Simulation summary

Calculations on Fe(CN)2 (C2/m) with r2SCAN yield a unit cell volume (Z = 2) of 137.1 Å³ and a volume per atom of 13.71 Å³.
With PET-OMAD-S (machine-learned potential), we obtain for Li<sub>2</sub>AuZnCd<sub>4</sub> (R3m, #160) a unit cell volume (hexagonal axes, Z = 3) of 417.4 Å³ and a volume per atom of 17.39 Å³.
Calculations on ZrSn<sub>3</sub>C<sub>4</sub> (P-43m, #215) with PBEsol yield a unit cell volume (Z = 1) of 128.5 Å³ and a volume per atom of 16.06 Å³.
With WC, we obtain for RbRhS<sub>2</sub> (R-3m, #166) a unit cell volume (hexagonal axes, 12 atoms) of 247.0 Å³ and a volume per atom of 20.58 Å³.
With MACE-MPA-0 (machine-learned potential), we obtain for CsCl-type cesium iodide a unit cell volume of 102.3 Å³, a number of formula units Z of 1 and a volume per atom of 51.16 Å³.
Calculations on titanium orthosilicate (Cmmm, #65) with CHGNet 0.3.0 (machine-learned potential) yield a unit cell volume of 111.4 Å³, a number of atoms in the cell of 12 and a volume per atom of 9.281 Å³.
Calculations on NaGaSbH (P3m1, #156) with SevenNet-l3i5+D3(BJ) (machine-learned potential) yield a unit cell volume of 82.68 Å³ and a number of atoms in the cell of 4.
Calculations on Cu<sub>2</sub>ZnAl (Pmm2, #25) with r2SCAN yield a unit cell volume (4 atoms) of 50.84 Å³ and a volume per atom of 12.71 Å³.
With r2SCAN+rVV10, we obtain for C<sub>28</sub>H<sub>24</sub>N<sub>6</sub>NiO<sub>4</sub>S<sub>4</sub> (P-1, #2) a unit cell volume of 717.6 Å³ and a number of formula units Z of 1.
Calculations on YTaGe (P4/nmm, #129) with r2SCAN+rVV10 yield a unit cell volume (6 atoms) of 125.2 Å³.
Calculations on Ir7Ag (Fmm2) with PET-OMat-S (machine-learned potential) yield a unit cell volume (Z = 4) of 475.5 Å³.
With r2SCAN, we obtain for Cr<sub>2</sub>FeC (Pnma, #62) a unit cell volume (16 atoms) of 161.4 Å³.
With r2SCAN, we obtain for AlTi7N8 (P4/mmm) a unit cell volume (Z = 1) of 149.8 Å³.
Calculations on NbAu<sub>2</sub> (P6/mmm, #191) with r2SCAN yield a unit cell volume (Z = 1) of 51.63 Å³ and a volume per atom of 17.21 Å³.
With LDA, we obtain for MgCd<sub>4</sub>S<sub>4</sub>Se (I-4m2, #119) a unit cell volume of 478.9 Å³ and a number of formula units Z of 2.
Calculations on ordered InAs<sub>0.5</sub>Sb<sub>0.5</sub> (Ima2, #46) with PET-OMat-S (machine-learned potential) yield a unit cell volume (32 atoms) of 1058 Å³ and a volume per atom of 33.06 Å³.
With PET-OMat-S (machine-learned potential), we obtain for xenotime-type scandium phosphate a unit cell volume (24 atoms) of 259.2 Å³.
Calculations on Ga<sub>5</sub>AlP<sub>6</sub> (C222, #21) with GFN1-xTB (tight binding) yield a unit cell volume of 535.4 Å³ and a number of formula units Z of 2.
With PBEsol, we obtain for C54 RuAl<sub>2</sub> a unit cell volume (Z = 8) of 328.8 Å³.
With HSE06, we obtain for CdPtO<sub>3</sub> (Cmcm, #63) a unit cell volume (Z = 4) of 225.6 Å³.
With PET-OMAD-S (machine-learned potential), we obtain for ordered Ca<sub>2</sub>Zn<sub>0.5</sub>Cd<sub>0.5</sub>N<sub>2</sub> (Cmmm, #65) a unit cell volume (20 atoms) of 323.7 Å³ and a volume per atom of 16.19 Å³.
Calculations on YScAl (Cmcm, #63) with r2SCAN yield a unit cell volume (Z = 4) of 288.5 Å³.
With r2SCAN, we obtain for TlInO<sub>2</sub>(OH)<sub>2</sub> (Pm, #6) a unit cell volume of 85.20 Å³, a number of formula units Z of 1 and a volume per atom of 10.65 Å³.
With PBEsol, we obtain for Ta<sub>3</sub>NbC<sub>4</sub> (Pm-3m, #221) a unit cell volume of 87.79 Å³ and a number of formula units Z of 1.
Calculations on Ti<sub>3</sub>NbN<sub>4</sub> (I4/mmm, #139) with PBE yield a unit cell volume of 158.6 Å³ and a number of atoms in the cell of 16.
With MACE-MPA-0 (machine-learned potential), we obtain for lutetium niobate (I4<sub>1</sub>/amd, #141) a unit cell volume of 345.2 Å³ and a number of atoms in the cell of 24.
With PBEsol, we obtain for CuPt-ordered In<sub>0.5</sub>Ga<sub>0.5</sub>As (R3m, #160) a unit cell volume (hexagonal axes) of 306.4 Å³, a number of atoms in the cell of 12 and a volume per atom of 25.53 Å³.
With PBE, we obtain for cubic perovskite PbMoO<sub>3</sub> (Pm-3m, #221) a unit cell volume (Z = 1) of 64.83 Å³.
With HSE06, we obtain for Mg<sub>2</sub>SiGe<sub>2</sub> (Cm, #8) a unit cell volume of 422.8 Å³ and a number of formula units Z of 4.
Calculations on ordered Si<sub>0.5</sub>Ge<sub>0.25</sub>Sn<sub>0.25</sub> (Cm, #8) with SevenNet-0 (machine-learned potential) yield a unit cell volume (24 atoms) of 586.2 Å³.
With PBE, we obtain for Mn<sub>2</sub>PCl (R-3m, #166) a unit cell volume (hexagonal axes, 12 atoms) of 214.2 Å³.
Calculations on H2Mg2SiO5 (Imm2) with PBEsol yield a unit cell volume of 462.7 Å³ and a number of formula units Z of 4.